{"compound": "Ag2PdSnF8", "space_group": "P-1", "method": "DFT-r2SCAN", "average Ag Bader charge [e]": 0.85, "average Pd Bader charge [e]": 1.14, "average Sn Bader charge [e]": 2.82, "average F Bader charge [e]": -0.71}